With DFT (LDA), we obtain for Ga3AlSb4 (Amm2) a conventional cell volume of 446.9 Å³ and a number of formula units Z of 2.
Calculations on FeIr3 (I4/mmm) with r2SCAN+rVV10 yield a cell volume of 109.3 Å³ and a number of formula units Z of 2.
With MACE-MPA-0 (machine-learned potential), we obtain for BaSrAl2As2 (Pm) a conventional cell volume of 166.1 Å³ and a number of atoms in the cell of 6.
Calculations on Pb3S2Te (C2/c) with optPBE-vdW yield a unit cell volume (Z = 4) of 725.5 Å³ and a volume per atom of 30.23 Å³.
Calculations on PdTi3Sn12O32 (Fmmm) with r2SCANh yield a unit-cell volume (192 atoms) of 2221 Å³ and a volume per atom of 11.57 Å³.
Calculations on CdHg3TeSe3 (Cm) with DFT (LDA) yield a conventional cell volume of 469.9 Å³ and a number of atoms in the cell of 16.
With r2SCAN+rVV10, we obtain for Ca2AgSb (Fm-3m) a unit cell volume (16 atoms) of 417.6 Å³.
With DFT-r2SCAN, we obtain for PaCo2Ga (Fm-3m) a conventional cell volume (Z = 4) of 253.1 Å³.
With DFT-r2SCAN, we obtain for WMo3N4 (P-6m2) a cell volume of 80.27 Å³ and a number of atoms in the cell of 8.
With r2SCAN+rVV10, we obtain for ZrTiAs (I4/mmm) a cell volume V (12 atoms) of 210.6 Å³ and a volume per atom of 17.55 Å³.
Calculations on RhZnGa (C2/m) with DFT-r2SCAN yield a conventional cell volume (12 atoms) of 166.9 Å³.
Calculations on Sr2ZnGeSi2 (P63/mmc) with DFT-r2SCAN yield a volume of the conventional unit cell (12 atoms) of 285.5 Å³ and a volume per atom of 23.79 Å³.
With rVV10, we obtain for Bi2Sc2STe5 (R3m) a conventional cell volume (hexagonal axes) of 952.1 Å³ and a number of formula units Z of 3.
With r2SCANh, we obtain for MgZn3Te4 (I-42m) a unit cell volume (16 atoms) of 476.8 Å³.
With DFT-r2SCAN, we obtain for PbLa2TiO6 (R-3) a conventional cell volume (hexagonal axes) of 449.2 Å³, a number of formula units Z of 3 and a volume per atom of 14.97 Å³.
Calculations on ZrTi2Pd5 (Imm2) with PET-OMat-S (machine-learned potential) yield a unit-cell volume of 526.1 Å³ and a number of atoms in the cell of 32.
Calculations on Cs2NiPdC4N4Br2 (I4/mmm) with SevenNet-0 (machine-learned potential) yield a volume of the unit cell of 653.9 Å³, a number of formula units Z of 2 and a volume per atom of 23.35 Å³.
With PET-OMat-S (machine-learned potential), we obtain for BaCoOSe (Cmcm) a conventional cell volume (Z = 4) of 347.8 Å³.
Calculations on LiAuBr4 (P-42c) with DFT-HSE06 yield a conventional cell volume (Z = 2) of 389.9 Å³ and a volume per atom of 32.49 Å³.
Calculations on TmCoGe (Pnma) with DFT-r2SCAN yield a volume of the conventional unit cell (Z = 4) of 203.6 Å³.
Calculations on MgLa4Mn (F-43m) with DFT-PBE yield a unit cell volume of 2964 Å³, a number of formula units Z of 16 and a volume per atom of 30.88 Å³.
Calculations on Li4TiCuP3 (Imm2) with r2SCAN+rVV10 yield a conventional cell volume of 282.6 Å³ and a number of formula units Z of 2.
With DFT-HSE06, we obtain for RuIn3 (P42/mnm) a unit cell volume (Z = 4) of 357.0 Å³.
Calculations on Li2MgZrO4 (I-4m2) with DFT-HSE06 yield a unit cell volume (Z = 2) of 158.2 Å³.